{"formula": "triclinic MgCr3S6O24", "sg": "P1", "xc": "r2SCAN+U", "conventional cell volume (34 atoms) [Å³]": 435.9}
{"formula": "SrPd5", "sg": "P6/mmm", "xc": "PET-OMAD-S (machine-learned potential)", "conventional cell volume (Z = 1) [Å³]": 108.5, "volume per atom [Å³]": 18.08}
{"formula": "rhombohedral RhSrBaGe", "sg": "R3m", "xc": "PET-OMat-S (machine-learned potential)", "conventional cell volume (hexagonal axes) [Å³]": 429.7, "number of atoms in the cell": 12, "volume per atom [Å³]": 35.81}
{"formula": "monoclinic ordered Ba0.5Sr0.5TiO3", "sg": "Cm", "xc": "SevenNet-l3i5 (machine-learned potential)", "conventional cell volume [Å³]": 258.7, "number of atoms in the cell": 20}
{"formula": "tetragonal InPd2Pt", "sg": "P4/mmm", "xc": "PBEsol", "conventional cell volume (Z = 1) [Å³]": 62.93}
{"formula": "tetragonal CuMo4Nb3", "sg": "I4/mmm", "xc": "PBEsol", "conventional cell volume [Å³]": 251.7, "number of formula units Z": 2}
{"formula": "CdSb4Se7", "sg": "P-3m1", "xc": "r2SCAN+D4", "conventional cell volume [Å³]": 319.7, "number of atoms in the cell": 12}
{"formula": "La2ThGeSe3", "sg": "Cc", "xc": "r2SCAN+rVV10", "conventional cell volume (Z = 4) [Å³]": 734.7}
{"formula": "hexagonal CdTlZr4C2", "sg": "P-6m2", "xc": "r2SCAN", "conventional cell volume [Å³]": 147.9, "number of formula units Z": 1}
{"formula": "trigonal Ag3CoC6As6", "sg": "P-31m", "xc": "r2SCAN", "conventional cell volume [Å³]": 382.1, "number of atoms in the cell": 16, "volume per atom [Å³]": 23.88}
{"formula": "cubic NaCs2SbCl6", "xc": "r2SCAN+rVV10", "conventional cell volume (40 atoms) [Å³]": 1213}
{"formula": "MgTaNbO6", "sg": "P42nm", "xc": "MACE-MPA-0+D3(BJ) (machine-learned potential)", "conventional cell volume (Z = 2) [Å³]": 209.3}
{"formula": "tetragonal VO2", "sg": "I41/amd", "xc": "PET-OMat-S (machine-learned potential)", "conventional cell volume [Å³]": 136.9, "number of atoms in the cell": 12}
{"formula": "orthorhombic MgP2", "sg": "Cmce", "xc": "SevenNet-l3i5 (machine-learned potential)", "conventional cell volume (36 atoms) [Å³]": 685.0}
{"formula": "trigonal TaKO2F", "sg": "P3121", "xc": "r2SCAN", "conventional cell volume (Z = 3) [Å³]": 202.3}
{"formula": "Pd8Zn3", "sg": "C2/m", "xc": "SevenNet-0 (machine-learned potential)", "conventional cell volume [Å³]": 331.5, "number of formula units Z": 2}
{"formula": "rhombohedral TiSiC2", "sg": "R3m", "xc": "SevenNet-l3i5 (machine-learned potential)", "conventional cell volume (hexagonal axes, Z = 3) [Å³]": 143.6}
{"formula": "cubic Ru2TiLi", "sg": "Fm-3m", "xc": "r2SCAN", "conventional cell volume [Å³]": 212.6, "number of formula units Z": 4}
{"formula": "monoclinic FePS3", "sg": "C2/m", "xc": "rVV10", "conventional cell volume (Z = 4) [Å³]": 392.7, "volume per atom [Å³]": 19.64}
{"formula": "tetragonal BiNbZr", "sg": "I4/mmm", "xc": "r2SCAN", "conventional cell volume (Z = 4) [Å³]": 269.7}
{"formula": "Cr4Rh5Ir4", "sg": "I4/m", "xc": "r2SCAN", "conventional cell volume [Å³]": 355.7, "number of formula units Z": 2}
{"formula": "monoclinic In2Ag2SiSe6", "sg": "Cc", "xc": "r2SCAN+rVV10", "conventional cell volume [Å³]": 1128, "number of atoms in the cell": 44, "volume per atom [Å³]": 25.64}
{"formula": "hexagonal GaNi12Ti3", "sg": "P-6m2", "xc": "r2SCAN", "conventional cell volume [Å³]": 180.6, "number of formula units Z": 1}
{"formula": "monoclinic Ti2O7C2", "sg": "C2/m", "xc": "r2SCAN+rVV10", "conventional cell volume [Å³]": 254.3, "number of atoms in the cell": 22, "volume per atom [Å³]": 11.56}
{"formula": "UAsS", "sg": "I4/mmm", "xc": "r2SCAN+rVV10", "conventional cell volume (12 atoms) [Å³]": 253.4, "volume per atom [Å³]": 21.12}
{"formula": "triclinic SnSc2TeSe4", "sg": "P1", "xc": "r2SCAN", "conventional cell volume [Å³]": 257.5, "number of formula units Z": 1}
{"formula": "orthorhombic In2Ca5Si2", "sg": "Cmce", "xc": "r2SCAN", "conventional cell volume (Z = 4) [Å³]": 1013}
{"formula": "BiIn", "sg": "P4/mmm", "xc": "PBEsol", "conventional cell volume [Å³]": 57.25, "number of formula units Z": 1, "volume per atom [Å³]": 28.62}
{"formula": "tetragonal TiZrSe4", "sg": "P-4m2", "xc": "SevenNet-l3i5 (machine-learned potential)", "conventional cell volume [Å³]": 140.0, "number of formula units Z": 1}
{"formula": "orthorhombic SnSr", "sg": "Cmcm", "xc": "MACE-MPA-0 (machine-learned potential)", "conventional cell volume [Å³]": 279.7, "number of formula units Z": 4}
{"formula": "LiZnI3", "sg": "P-1", "xc": "r2SCAN+rVV10", "conventional cell volume (Z = 2) [Å³]": 356.1, "volume per atom [Å³]": 35.61}
{"formula": "orthorhombic MoW2O9", "sg": "Cmmm", "xc": "PET-MAD-S 1.6 (machine-learned potential)", "conventional cell volume (24 atoms) [Å³]": 357.5, "volume per atom [Å³]": 14.90}